The (11-20) surface of Zr3N4 [R-3m] (5.1 Å film) was studied in HSE, where its surface ionization energy equals 3.62 eV.

Within r²SCAN+DMFT at 600 K with a fixed double counting, paramagnetic, with an assumed rate for phonons, MnFe2Ge3 [Cmmm] is found to have a DMFT-calculated dc resistivity in the PM phase at 600 K of 120 uOhm cm and a paramagnetic-state thermoelectric power at 600 K from dynamical mean-field theory of -4 μV K⁻¹.

P substituting for Bi in InBi [P4/nmm] (12.5% P) was studied in GGA-PBEsol, where its average DOS within approximately ±0.4 eV of the Fermi level equals 0.344 states/eV per atom.

Within r²SCAN, intermetallic BaAg₂Al₄ [Cmmm] is found to have an ε1 at 633 nm of -15 and an imaginary relative permittivity (2nk) at 633 nm of 22.